PBEsol predicts that TmNiAs in F-43m, No. 216 has a conventional cell volume (Z = 4) of 215.1 Å³ and a volume per atom of 17.93 Å³.